Compound; Space group; Case; Functional; Result
Ag3 Cu2 Mn3; Immm; -; DFT (PBEsol); "density of states within about 0.2 eV of the Fermi level 0.705 states/eV per atom; spin polarisation near the Fermi level -60.31 %; largest spin moment on one atom 3.746 μB"
(11-20)-oriented Ge1 Mg4 Rh2 Sn1 surface; P-6m2; 6.6 Å slab; HSE06 hybrid DFT; density of states within about 0.2 eV of the Fermi level 0.410 states/eV per atom
Au4 Cu1 Sn3; Pmm2; -; optPBE-vdW; density of states within about 0.2 eV of the Fermi level 0.361 states/eV per atom
Al1 Mn1 Pt1 Rh1; F-43m; in the unit cell of MnCoPtAl; HSE06 hybrid DFT; "density of states within about 0.2 eV of the Fermi level 0.209 states/eV per atom; spin polarisation near the Fermi level 59.84 %; largest spin moment on one atom 4.184 μB"
Pd1 Rh1 Sc2; Fm-3m; -; SCAN; "density of states within about 0.2 eV of the Fermi level 0.503 states/eV per atom; mean Fermi velocity 6.541 10⁵ m/s"
Al2 Co1 Ni3; P2/m; -; DFT (PBEsol); "density of states within about 0.2 eV of the Fermi level 0.826 states/eV per atom; spin polarisation near the Fermi level -34.10 %; largest spin moment on one atom 1.362 μB"
RuCu4Al5; P4/m; -; r2SCAN meta-GGA; density of states within about 0.2 eV of the Fermi level 0.200 states/eV per atom
Fe1 Ru1 S6 Sr2; C2/m; -; r2SCAN meta-GGA; "density of states within about 0.2 eV of the Fermi level 0.606 states/eV per atom; spin polarisation near the Fermi level -22.71 %; largest spin moment on one atom 3.301 μB"